[r2SCAN+rVV10] Cs₂PdBi₂ [Cmcm, no. 63]: vibrational free energy F_vib at T = 50 K = 9 meV per atom, vibrational free energy F_vib at T = 100 K = -3 meV per atom, vibrational free energy F_vib at T = 200 K = -45 meV per atom, vibrational free energy F_vib at T = 298 K = -98 meV per atom, vibrational free energy F_vib at T = 600 K = -307 meV per atom, vibrational free energy F_vib at T = 1000 K = -643 meV per atom
[r2SCAN] CaHfN2 [R-3m]: vibrational free energy F_vib at T = 50 K = 62 meV per atom, vibrational free energy F_vib at T = 100 K = 60 meV per atom, vibrational free energy F_vib at T = 200 K = 51 meV per atom, vibrational free energy F_vib at T = 298 K = 35 meV per atom, vibrational free energy F_vib at T = 600 K = -54 meV per atom, vibrational free energy F_vib at T = 1000 K = -227 meV per atom
[r2SCAN+U] CrTiTaO₆ [P4₂nm, no. 102]: vibrational free energy F_vib at T = 50 K = 73 meV per atom, vibrational free energy F_vib at T = 100 K = 72 meV per atom, vibrational free energy F_vib at T = 200 K = 64 meV per atom, vibrational free energy F_vib at T = 298 K = 51 meV per atom, vibrational free energy F_vib at T = 600 K = -27 meV per atom, vibrational free energy F_vib at T = 1000 K = -184 meV per atom
[r2SCAN+rVV10] AgCSO₃F₃ [R-3, no. 148]: vibrational free energy F_vib at T = 50 K = 87 meV per atom, vibrational free energy F_vib at T = 100 K = 82 meV per atom, vibrational free energy F_vib at T = 200 K = 67 meV per atom, vibrational free energy F_vib at T = 298 K = 44 meV per atom, vibrational free energy F_vib at T = 600 K = -57 meV per atom, vibrational free energy F_vib at T = 1000 K = -242 meV per atom
[r2SCAN+rVV10] Rb2SiAs2 [Ibam]: vibrational free energy F_vib at T = 50 K = 27 meV per atom, vibrational free energy F_vib at T = 100 K = 20 meV per atom, vibrational free energy F_vib at T = 200 K = -6 meV per atom, vibrational free energy F_vib at T = 298 K = -43 meV per atom, vibrational free energy F_vib at T = 600 K = -200 meV per atom, vibrational free energy F_vib at T = 1000 K = -467 meV per atom
[r2SCAN] spinel MnCr₂S₄ [Fd-3m, no. 227]: vibrational free energy F_vib at T = 50 K = 45 meV per atom, vibrational free energy F_vib at T = 100 K = 44 meV per atom, vibrational free energy F_vib at T = 200 K = 32 meV per atom, vibrational free energy F_vib at T = 298 K = 11 meV per atom, vibrational free energy F_vib at T = 600 K = -93 meV per atom, vibrational free energy F_vib at T = 1000 K = -290 meV per atom
[r2SCAN] Sc4AsTe3 [Cmmm]: vibrational free energy F_vib at T = 50 K = 27 meV per atom, vibrational free energy F_vib at T = 100 K = 22 meV per atom, vibrational free energy F_vib at T = 200 K = 0.0 meV per atom, vibrational free energy F_vib at T = 298 K = -32 meV per atom, vibrational free energy F_vib at T = 600 K = -177 meV per atom, vibrational free energy F_vib at T = 1000 K = -427 meV per atom
[r2SCAN] Sr2YCu2GaO7 [Ima2]: vibrational free energy F_vib at T = 50 K = 55 meV per atom, vibrational free energy F_vib at T = 100 K = 53 meV per atom, vibrational free energy F_vib at T = 200 K = 42 meV per atom, vibrational free energy F_vib at T = 298 K = 22 meV per atom, vibrational free energy F_vib at T = 600 K = -77 meV per atom, vibrational free energy F_vib at T = 1000 K = -265 meV per atom
[r2SCAN] Pb3O4 [P42/mbc]: vibrational free energy F_vib at T = 50 K = 45 meV per atom, vibrational free energy F_vib at T = 100 K = 41 meV per atom, vibrational free energy F_vib at T = 200 K = 23 meV per atom, vibrational free energy F_vib at T = 298 K = -4 meV per atom, vibrational free energy F_vib at T = 600 K = -128 meV per atom, vibrational free energy F_vib at T = 1000 K = -348 meV per atom
[r2SCAN+rVV10] ZnIn2SnSb4 [I-42m]: vibrational free energy F_vib at T = 50 K = 21 meV per atom, vibrational free energy F_vib at T = 100 K = 14 meV per atom, vibrational free energy F_vib at T = 200 K = -13 meV per atom, vibrational free energy F_vib at T = 298 K = -52 meV per atom, vibrational free energy F_vib at T = 600 K = -214 meV per atom, vibrational free energy F_vib at T = 1000 K = -490 meV per atom
[r2SCAN] PtInF₆ [P-1, no. 2]: vibrational free energy F_vib at T = 50 K = 49 meV per atom, vibrational free energy F_vib at T = 100 K = 46 meV per atom, vibrational free energy F_vib at T = 200 K = 32 meV per atom, vibrational free energy F_vib at T = 298 K = 9 meV per atom, vibrational free energy F_vib at T = 600 K = -102 meV per atom, vibrational free energy F_vib at T = 1000 K = -305 meV per atom
[r2SCAN+rVV10] PbC₄NH₅S₂ [P-1, no. 2]: vibrational free energy F_vib at T = 50 K = 185 meV per atom, vibrational free energy F_vib at T = 100 K = 183 meV per atom, vibrational free energy F_vib at T = 200 K = 175 meV per atom, vibrational free energy F_vib at T = 298 K = 163 meV per atom, vibrational free energy F_vib at T = 600 K = 101 meV per atom, vibrational free energy F_vib at T = 1000 K = -21 meV per atom
[r2SCAN+rVV10] Ag₂MnP₂S₆ [C2/c, no. 15]: vibrational free energy F_vib at T = 50 K = 43 meV per atom, vibrational free energy F_vib at T = 100 K = 39 meV per atom, vibrational free energy F_vib at T = 200 K = 22 meV per atom, vibrational free energy F_vib at T = 298 K = -5 meV per atom, vibrational free energy F_vib at T = 600 K = -128 meV per atom, vibrational free energy F_vib at T = 1000 K = -349 meV per atom
[r2SCAN] NaNb₃O₈ [Ibam, no. 72]: vibrational free energy F_vib at T = 50 K = 70 meV per atom, vibrational free energy F_vib at T = 100 K = 68 meV per atom, vibrational free energy F_vib at T = 200 K = 60 meV per atom, vibrational free energy F_vib at T = 298 K = 44 meV per atom, vibrational free energy F_vib at T = 600 K = -39 meV per atom, vibrational free energy F_vib at T = 1000 K = -204 meV per atom
[r2SCAN] ScFe₆Ga₆ [Immm, no. 71]: vibrational free energy F_vib at T = 50 K = 36 meV per atom, vibrational free energy F_vib at T = 100 K = 33 meV per atom, vibrational free energy F_vib at T = 200 K = 18 meV per atom, vibrational free energy F_vib at T = 298 K = -8 meV per atom, vibrational free energy F_vib at T = 600 K = -129 meV per atom, vibrational free energy F_vib at T = 1000 K = -349 meV per atom
[r2SCAN] K₃(B₁₂H₁₂)Br [R-3m, no. 166]: vibrational free energy F_vib at T = 50 K = 170 meV per atom, vibrational free energy F_vib at T = 100 K = 168 meV per atom, vibrational free energy F_vib at T = 200 K = 160 meV per atom, vibrational free energy F_vib at T = 298 K = 149 meV per atom, vibrational free energy F_vib at T = 600 K = 94 meV per atom, vibrational free energy F_vib at T = 1000 K = -20 meV per atom
[r2SCAN+rVV10] defect chalcopyrite CdAl₂Te₄ [I-4, no. 82]: vibrational free energy F_vib at T = 50 K = 27 meV per atom, vibrational free energy F_vib at T = 100 K = 21 meV per atom, vibrational free energy F_vib at T = 200 K = -5 meV per atom, vibrational free energy F_vib at T = 298 K = -41 meV per atom, vibrational free energy F_vib at T = 600 K = -194 meV per atom, vibrational free energy F_vib at T = 1000 K = -457 meV per atom
[r2SCAN+U] Mg₆NiO₈ [Fm-3m, no. 225]: vibrational free energy F_vib at T = 50 K = 78 meV per atom, vibrational free energy F_vib at T = 100 K = 77 meV per atom, vibrational free energy F_vib at T = 200 K = 73 meV per atom, vibrational free energy F_vib at T = 298 K = 63 meV per atom, vibrational free energy F_vib at T = 600 K = -2 meV per atom, vibrational free energy F_vib at T = 1000 K = -143 meV per atom
[r2SCAN+rVV10] Ba₃BiO₃Cl₃ [Pnma, no. 62]: vibrational free energy F_vib at T = 50 K = 34 meV per atom, vibrational free energy F_vib at T = 100 K = 29 meV per atom, vibrational free energy F_vib at T = 200 K = 7 meV per atom, vibrational free energy F_vib at T = 298 K = -25 meV per atom, vibrational free energy F_vib at T = 600 K = -164 meV per atom, vibrational free energy F_vib at T = 1000 K = -408 meV per atom
[r2SCAN] Ta10Ga6N [P-31m]: vibrational free energy F_vib at T = 50 K = 34 meV per atom, vibrational free energy F_vib at T = 100 K = 30 meV per atom, vibrational free energy F_vib at T = 200 K = 12 meV per atom, vibrational free energy F_vib at T = 298 K = -17 meV per atom, vibrational free energy F_vib at T = 600 K = -147 meV per atom, vibrational free energy F_vib at T = 1000 K = -378 meV per atom
[r2SCAN+rVV10] Ba3LaYS6 [R-3c]: vibrational free energy F_vib at T = 50 K = 29 meV per atom, vibrational free energy F_vib at T = 100 K = 24 meV per atom, vibrational free energy F_vib at T = 200 K = 3 meV per atom, vibrational free energy F_vib at T = 298 K = -28 meV per atom, vibrational free energy F_vib at T = 600 K = -169 meV per atom, vibrational free energy F_vib at T = 1000 K = -415 meV per atom
[r2SCAN+U] BaCo₂(AsO₄)₂ [R-3, no. 148]: vibrational free energy F_vib at T = 50 K = 68 meV per atom, vibrational free energy F_vib at T = 100 K = 66 meV per atom, vibrational free energy F_vib at T = 200 K = 56 meV per atom, vibrational free energy F_vib at T = 298 K = 38 meV per atom, vibrational free energy F_vib at T = 600 K = -53 meV per atom, vibrational free energy F_vib at T = 1000 K = -228 meV per atom
[r2SCAN] Ni₅Ir [P-62m, no. 189]: vibrational free energy F_vib at T = 50 K = 35 meV per atom, vibrational free energy F_vib at T = 100 K = 32 meV per atom, vibrational free energy F_vib at T = 200 K = 17 meV per atom, vibrational free energy F_vib at T = 298 K = -9 meV per atom, vibrational free energy F_vib at T = 600 K = -131 meV per atom, vibrational free energy F_vib at T = 1000 K = -351 meV per atom
[r2SCAN] Ba₄HfO₆ [R-3c, no. 167]: vibrational free energy F_vib at T = 50 K = 42 meV per atom, vibrational free energy F_vib at T = 100 K = 38 meV per atom, vibrational free energy F_vib at T = 200 K = 21 meV per atom, vibrational free energy F_vib at T = 298 K = -5 meV per atom, vibrational free energy F_vib at T = 600 K = -127 meV per atom, vibrational free energy F_vib at T = 1000 K = -346 meV per atom